Simulation summary

Ba2CaGa2P4 (space group #12) | r²SCAN+rVV10 | V_zz(Ba): -2.99 ×10²¹ V/m² | electric field gradient asymmetry η at the barium nucleus: 0.72 | magnitude of the Ba quadrupole coupling constant: 17.1 MHz | highest pure quadrupole resonance frequency of barium: 9.23 MHz | V_zz(Ca): 4.27 ×10²¹ V/m² | electric field gradient asymmetry η at the calcium nucleus: 0.00
Zn4V2O9 (space group #4), Na_Zn | the study of a defect (r²SCAN, along one configuration coordinate) | FWHM of the defect emission band at 300 K: 0.59 eV | HR factor of the defect: 24.5
Yb4MgPd (space group #216) | r²SCAN | electronic density of states N(E_F) with SO coupling: 2.75 per eV per atom
AgPdMoO5 (space group #15) | r²SCAN | average net Bader charge per Ag atom: 0.88 e | average net Bader charge per Pd atom: 1.19 e | average net Bader charge per Mo atom: 2.70 e | average net Bader charge per O atom: -0.95 e
Pb3InSe3Br (space group Pm-3m), (210) surface | r²SCAN+rVV10 | surface energy: 0.29 J m-2
HgAs2 (space group P-3m1), (0001) surface, ending in Hg over As, from the bulk band edges | r²SCAN+rVV10 | E_vac − E_CBM: 4.48 eV
BeZnSeTe (space group #25), -3% biaxial strain in the (010) plane, other dimensions held | GGA-PBEsol (remark: doubtful) | orientationally averaged electronic relative permittivity ε_r,∞: 7.692 | orientationally averaged refractive index in the long-wavelength limit: 2.773
Zr2Co2Si (space group Cmmm) | r²SCAN | V/N: 16.0 Å3/atom
CdSnP2 chalcopyrite(103) slab, outermost layer half a layer of P, subsurface Sn, P and Cd | r²SCAN+rVV10 | out-of-plane displacement of outer phosphorus atoms (positive away from the slab centre): -0.42 angstrom
PbVS3 (space group Cmc21), spins alternating (001) planes | LC-ωPBE (remark: doubtful: it includes the strain energy of another functional's geometry) | energy difference E − E_FM (reference initialized as FM): 6.96 meV per V atom
LaHfIr2Zn (space group #119) | r²SCAN | imaginary part of the dielectric constant due to interband transitions at 0.5 eV: 64 | imaginary part of the dielectric constant due to interband transitions at 0.75 eV: 49 | imaginary part of the dielectric constant due to interband transitions at 1 eV: 38 | imaginary part of the dielectric constant due to interband transitions at 1.25 eV: 26 | imaginary part of the dielectric constant due to interband transitions at 1.5 eV: 19 | imaginary part of the dielectric constant due to interband transitions at 2 eV: 23
GdMgTl2 (space group P4/mmm) | r²SCAN | net magnetization: 0.00 μ_B/atom
BaYCuSe3 (space group #63) | PET-MAD-S 1.6 (machine-learned potential) | E_form: -1.87 eV per atom
Zr2Fe3Ir (space group #166) | r²SCAN + spin-orbit coupling | Fe orbital magnetic moment (spin quantization axis along a): 0.084 μ_B
RbV3O6(SeO3)2 (space group #173) | r²SCAN | theoretical smallest valence-to-conduction band separation at the same k-point: 2.88 eV
CsMo2O2(PO4)(P2O7) (space group #13) | r²SCAN+U | energy above the convex hull: 0.0 meV atom⁻¹ | calculated density: 3.61 g/cm3
perovskite InCrO3 | r²SCAN+U | energy offset ΔE to the next same-spin valence band: 0.04 eV
CaCuAsO4 (space group #74) | r²SCAN + spin-orbit coupling | intrinsic electrical conductivity divided by the relaxation time at 900 K: 9.6e-05 ×10¹⁸ per Ω m s
K6GaP5 (space group Pmmn) | r²SCAN+rVV10 | ΔE(VB1–VB2): 0.00 eV
AgCdFeF6 (space group #102) | r²SCAN+U | net magnetization: 0.00 μ_B/atom
CuTe2I (space group #14) | r²SCAN+rVV10 | B_0: 21 GPa
CsRbKSb (space group #216) | PET-OMat-S+D3(BJ) (machine-learned potential) | longitudinal sound velocity v_l (polycrystalline): 2.566 km/s | transverse sound velocity v_t of the polycrystalline aggregate: 1.474 km/s | θ_D from elastic constants: 141.0 K
Fe2Pd6Cu (space group #69) | r²SCAN + spin-orbit coupling | orbital moment of Cu for c-axis magnetisation: 0.009 μ_B | Cu orbital magnetic moment (spin quantization axis along a): 0.008 μ_B
V5Co(010) slab (space group #65), 6.1 Å film | HISS (remark: doubtful: it includes the strain energy of another functional's geometry) | surface energy: 3.45 J m-2
BaMgTe2 (space group Pnma), Mg vacancy | r²SCAN+rVV10 with HSE06 band edges | E(1-/2-) - E_VBM: 0.65 eV | E_CBM - E(1-/2-): 1.30 eV
La2ScVS6 (space group #14), at 300 K | r²SCAN | ω at 50% κ_ph accumulation: 49 cm-1 | ω at 90% κ_ph accumulation: 185 cm-1
Na2Rh2SnO6 (space group #12) | HSE06 | theoretical smallest valence-to-conduction band separation at the same k-point: 3.77 eV | theoretical band gap with SOC: 3.67 eV | theoretical minimum direct band gap with spin-orbit coupling: 3.75 eV
Pd3ZnAl2 (space group #123) | r²SCAN | magnitude of the Al quadrupole coupling constant: 0.176 MHz | highest pure quadrupole resonance frequency of aluminum: 0.053 MHz
CuAu14Sb (space group #38) | r²SCAN | number of 3d electrons per copper atom in filled states: 9.8 | copper 3d band centre (filled states only, Fermi level at zero): -2.44 eV | number of 5d electrons per gold atom in filled states: 9.8 | gold 5d band centre (filled states only, Fermi level at zero): -4.33 eV | number of 5s electrons per antimony atom in filled states: 1.8 | antimony 5s band centre (filled states only, Fermi level at zero): -9.56 eV
CdInPSe (space group R3m), Li on Cd's site, in the growth that favours it most | r²SCAN+rVV10 with HSE06 band edges | formation energy with the Fermi level at midgap: 0.78 eV
LiNi2O4 (space group #74) | r²SCAN+U shifted to the HSE06 gap | long-wavelength refractive index: 2.57 | electronic dielectric constant: 6.58 | refractive index at 589 nm: 2.86 | long-wavelength birefringence: 0.175 | refractive-index anisotropy at 589 nm: 0.111 | direct-transition absorption onset at α = 1 × 10⁴ cm⁻¹: 2.43 eV
Ru2CoPtNi2 (space group #99) | GGA-PBEsol | calculated density: 13.06 g/cm3 | average nearest-neighbor distance: 2.536 angstrom | cell length a: 2.605 angstrom | lattice constant c: 10.75 angstrom | mean Ru-site bond distance (CN = 12): 2.564 angstrom